Calculations on Sn3TeSe8 (R-3m) with r2SCAN+rVV10 yield an rms displacement of Sn along c at 298 K of 0.146 Å, an rms displacement of Sn perpendicular to c at 298 K of 0.096 Å, an rms displacement of Te along c at 298 K of 0.141 Å, an rms displacement of Te perpendicular to c at 298 K of 0.093 Å, an rms displacement of Se along c at 298 K of 0.123 Å and an rms displacement of Se perpendicular to c at 298 K of 0.112 Å.
Calculations on monoclinic Ba2CoSi2O7 with r2SCAN+U yield an rms displacement u_rms of Si along [100] at T = 298 K of 0.076 Å, a b-axis RMS displacement of Si at 298 K of 0.076 Å, an rms displacement of Si along c at 298 K of 0.074 Å, an rms displacement u_rms of O along [100] at T = 298 K of 0.102 Å, a b-axis RMS displacement of O at 298 K of 0.094 Å and an rms displacement of O along c at 298 K of 0.100 Å.
Calculations on BaLaCuTe2Se (Cmcm) with r2SCAN+rVV10 yield an rms displacement u_rms of Cu along [100] at T = 298 K of 0.233 Å, a b-axis RMS displacement of Cu at 298 K of 0.132 Å, an rms displacement of Cu along c at 298 K of 0.119 Å, an rms displacement u_rms of Te along [100] at T = 298 K of 0.097 Å, a b-axis RMS displacement of Te at 298 K of 0.098 Å and an rms displacement of Te along c at 298 K of 0.105 Å.
Calculations on Na8Cu5O10 (Cm) with r²SCAN yield an rms displacement u_rms of O along [100] at T = 298 K of 0.138 Å, a b-axis RMS displacement of O at 298 K of 0.093 Å and an rms displacement of O along c at 298 K of 0.095 Å.
Calculations on kagome Fe3Sn2 with r²SCAN yield an rms displacement of Fe along c at 298 K of 0.090 Å, an rms displacement of Fe perpendicular to c at 298 K of 0.087 Å, an rms displacement of Sn along c at 298 K of 0.091 Å and an rms displacement of Sn perpendicular to c at 298 K of 0.084 Å.
Calculations on BiMgO2F (P4mm) with r2SCAN+rVV10 yield an rms displacement of F along c at 298 K of 0.097 Å and an rms displacement of F perpendicular to c at 298 K of 0.151 Å.
With r²SCAN, we obtain for GdY7O12 (I2_12_12_1) an rms displacement u_rms of Gd along [100] at T = 298 K of 0.062 Å, a b-axis RMS displacement of Gd at 298 K of 0.062 Å, an rms displacement of Gd along c at 298 K of 0.062 Å, an rms displacement u_rms of Y along [100] at T = 298 K of 0.063 Å, a b-axis RMS displacement of Y at 298 K of 0.063 Å and an rms displacement of Y along c at 298 K of 0.063 Å.
Calculations on 12R-Cs2NaAlF6 with r²SCAN yield an rms displacement of F along c at 298 K of 0.121 Å and an rms displacement of F perpendicular to c at 298 K of 0.121 Å.
With r²SCAN, we obtain for Sr2CrN3 (P-1) an rms displacement u_rms of Sr along [100] at T = 298 K of 0.096 Å, a b-axis RMS displacement of Sr at 298 K of 0.080 Å, an rms displacement of Sr along c at 298 K of 0.081 Å, an rms displacement u_rms of Cr along [100] at T = 298 K of 0.068 Å, a b-axis RMS displacement of Cr at 298 K of 0.064 Å and an rms displacement of Cr along c at 298 K of 0.063 Å.
Calculations on FeRh2Se4 (C2/m) with r²SCAN yield an rms displacement u_rms of Fe along [100] at T = 298 K of 0.096 Å, a b-axis RMS displacement of Fe at 298 K of 0.114 Å, an rms displacement of Fe along c at 298 K of 0.115 Å, an rms displacement u_rms of Rh along [100] at T = 298 K of 0.085 Å, a b-axis RMS displacement of Rh at 298 K of 0.071 Å and an rms displacement of Rh along c at 298 K of 0.069 Å.
With r2SCAN+U, we obtain for CoFeF4 (P2_1/c) an rms displacement u_rms of Co along [100] at T = 298 K of 0.081 Å, a b-axis RMS displacement of Co at 298 K of 0.086 Å, an rms displacement of Co along c at 298 K of 0.081 Å, an rms displacement u_rms of Fe along [100] at T = 298 K of 0.084 Å, a b-axis RMS displacement of Fe at 298 K of 0.087 Å and an rms displacement of Fe along c at 298 K of 0.084 Å.
Calculations on SrFeTeO6 (C2) with r2SCAN+U yield an rms displacement u_rms of Te along [100] at T = 298 K of 0.066 Å, a b-axis RMS displacement of Te at 298 K of 0.066 Å, an rms displacement of Te along c at 298 K of 0.082 Å, an rms displacement u_rms of O along [100] at T = 298 K of 0.091 Å, a b-axis RMS displacement of O at 298 K of 0.093 Å and an rms displacement of O along c at 298 K of 0.099 Å.
Calculations on Sr2Ti6O13 (C2/m) with r2SCAN+U yield an rms displacement u_rms of Sr along [100] at T = 298 K of 0.108 Å, a b-axis RMS displacement of Sr at 298 K of 0.094 Å, an rms displacement of Sr along c at 298 K of 0.142 Å, an rms displacement u_rms of Ti along [100] at T = 298 K of 0.072 Å, a b-axis RMS displacement of Ti at 298 K of 0.062 Å and an rms displacement of Ti along c at 298 K of 0.065 Å.
With r²SCAN, we obtain for BaSm2PtO5 (P4/mbm) an rms displacement of O along c at 298 K of 0.087 Å and an rms displacement of O perpendicular to c at 298 K of 0.093 Å.
Calculations on monoclinic ZrO2 (P2_1/c) with r²SCAN yield an rms displacement u_rms of Zr along [100] at T = 298 K of 0.055 Å, a b-axis RMS displacement of Zr at 298 K of 0.053 Å, an rms displacement of Zr along c at 298 K of 0.055 Å, an rms displacement u_rms of O along [100] at T = 298 K of 0.071 Å, a b-axis RMS displacement of O at 298 K of 0.075 Å and an rms displacement of O along c at 298 K of 0.074 Å.
Calculations on Ba3NbF10 (Cmcm) with r²SCAN yield an rms displacement u_rms of F along [100] at T = 298 K of 0.108 Å, a b-axis RMS displacement of F at 298 K of 0.124 Å and an rms displacement of F along c at 298 K of 0.118 Å.
With r2SCAN+U, we obtain for MnIn(BO3)2 (P-1) an rms displacement u_rms of B along [100] at T = 298 K of 0.063 Å, a b-axis RMS displacement of B at 298 K of 0.065 Å, an rms displacement of B along c at 298 K of 0.073 Å, an rms displacement u_rms of O along [100] at T = 298 K of 0.068 Å, a b-axis RMS displacement of O at 298 K of 0.070 Å and an rms displacement of O along c at 298 K of 0.084 Å.
Calculations on InGaO3 (R-3) with r²SCAN yield an rms displacement of In along c at 298 K of 0.066 Å, an rms displacement of In perpendicular to c at 298 K of 0.062 Å, an rms displacement of Ga along c at 298 K of 0.066 Å, an rms displacement of Ga perpendicular to c at 298 K of 0.061 Å, an rms displacement of O along c at 298 K of 0.075 Å and an rms displacement of O perpendicular to c at 298 K of 0.069 Å.
Calculations on BaSrCa2Sb2O (I4mm) with r2SCAN+rVV10 yield an rms displacement of Sb along c at 298 K of 0.093 Å, an rms displacement of Sb perpendicular to c at 298 K of 0.090 Å, an rms displacement of O along c at 298 K of 0.115 Å and an rms displacement of O perpendicular to c at 298 K of 0.090 Å.
Calculations on beta-BaV2(P2O7)2 with r2SCAN+U yield an rms displacement u_rms of Ba along [100] at T = 298 K of 0.127 Å, a b-axis RMS displacement of Ba at 298 K of 0.093 Å, an rms displacement of Ba along c at 298 K of 0.135 Å, an rms displacement u_rms of V along [100] at T = 298 K of 0.066 Å, a b-axis RMS displacement of V at 298 K of 0.065 Å and an rms displacement of V along c at 298 K of 0.072 Å.
With r²SCAN, we obtain for NbP (I4_1md) an rms displacement of Nb along c at 298 K of 0.052 Å, an rms displacement of Nb perpendicular to c at 298 K of 0.050 Å, an rms displacement of P along c at 298 K of 0.060 Å and an rms displacement of P perpendicular to c at 298 K of 0.058 Å.
Calculations on Y2PtN2 (I4/mmm) with r²SCAN yield an rms displacement of Y along c at 298 K of 0.062 Å, an rms displacement of Y perpendicular to c at 298 K of 0.060 Å, an rms displacement of Pt along c at 298 K of 0.055 Å, an rms displacement of Pt perpendicular to c at 298 K of 0.081 Å, an rms displacement of N along c at 298 K of 0.064 Å and an rms displacement of N perpendicular to c at 298 K of 0.071 Å.
With r²SCAN, we obtain for CaMg2As2 (P-3m1) an rms displacement of Ca along c at 298 K of 0.097 Å, an rms displacement of Ca perpendicular to c at 298 K of 0.100 Å, an rms displacement of Mg along c at 298 K of 0.097 Å, an rms displacement of Mg perpendicular to c at 298 K of 0.095 Å, an rms displacement of As along c at 298 K of 0.087 Å and an rms displacement of As perpendicular to c at 298 K of 0.084 Å.
Calculations on Al3O3N (Pnma) with r²SCAN yield an rms displacement u_rms of N along [100] at T = 298 K of 0.054 Å, a b-axis RMS displacement of N at 298 K of 0.057 Å and an rms displacement of N along c at 298 K of 0.056 Å.
Calculations on Cs2PdI2Cl4 (I4/mmm) with r2SCAN+rVV10 yield an rms displacement of Cl along c at 298 K of 0.171 Å and an rms displacement of Cl perpendicular to c at 298 K of 0.144 Å.
With r2SCAN+rVV10, we obtain for KGd2CuSe4 (Cmcm) an rms displacement u_rms of K along [100] at T = 298 K of 0.115 Å, a b-axis RMS displacement of K at 298 K of 0.120 Å, an rms displacement of K along c at 298 K of 0.170 Å, an rms displacement u_rms of Gd along [100] at T = 298 K of 0.083 Å, a b-axis RMS displacement of Gd at 298 K of 0.095 Å and an rms displacement of Gd along c at 298 K of 0.094 Å.
Calculations on TaRu7 (P-6m2) with r²SCAN yield an rms displacement of Ta along c at 298 K of 0.058 Å, an rms displacement of Ta perpendicular to c at 298 K of 0.053 Å, an rms displacement of Ru along c at 298 K of 0.055 Å and an rms displacement of Ru perpendicular to c at 298 K of 0.053 Å.
With r²SCAN, we obtain for IrPTe (P2_1/c) an rms displacement u_rms of Ir along [100] at T = 298 K of 0.053 Å, a b-axis RMS displacement of Ir at 298 K of 0.050 Å, an rms displacement of Ir along c at 298 K of 0.052 Å, an rms displacement u_rms of P along [100] at T = 298 K of 0.061 Å, a b-axis RMS displacement of P at 298 K of 0.058 Å and an rms displacement of P along c at 298 K of 0.060 Å.
With r²SCAN, we obtain for Na2SnTeO6 (P2_1/c) an rms displacement u_rms of Na along [100] at T = 298 K of 0.095 Å, a b-axis RMS displacement of Na at 298 K of 0.100 Å, an rms displacement of Na along c at 298 K of 0.101 Å, an rms displacement u_rms of Sn along [100] at T = 298 K of 0.053 Å, a b-axis RMS displacement of Sn at 298 K of 0.052 Å and an rms displacement of Sn along c at 298 K of 0.053 Å.
With r²SCAN, we obtain for Sr3CaIrO6 (R-3c) an rms displacement of Sr along c at 298 K of 0.075 Å, an rms displacement of Sr perpendicular to c at 298 K of 0.078 Å, an rms displacement of Ca along c at 298 K of 0.064 Å, an rms displacement of Ca perpendicular to c at 298 K of 0.078 Å, an rms displacement of Ir along c at 298 K of 0.052 Å and an rms displacement of Ir perpendicular to c at 298 K of 0.058 Å.
Calculations on BiMgVO5 (P2_1/c) with r²SCAN yield an rms displacement u_rms of Bi along [100] at T = 298 K of 0.082 Å, a b-axis RMS displacement of Bi at 298 K of 0.075 Å, an rms displacement of Bi along c at 298 K of 0.081 Å, an rms displacement u_rms of Mg along [100] at T = 298 K of 0.078 Å, a b-axis RMS displacement of Mg at 298 K of 0.084 Å and an rms displacement of Mg along c at 298 K of 0.085 Å.
With r2SCAN+U, we obtain for BaV3O8 (P-1) an rms displacement u_rms of Ba along [100] at T = 298 K of 0.112 Å, a b-axis RMS displacement of Ba at 298 K of 0.113 Å, an rms displacement of Ba along c at 298 K of 0.136 Å, an rms displacement u_rms of V along [100] at T = 298 K of 0.077 Å and a b-axis RMS displacement of V at 298 K of 0.077 Å.